PdCo₂PtSn₂ (space group P3m1)
functional: PBEsol+SOC
remark: another spin order may be lower
magnetic moment: 1.91 μB per formula unit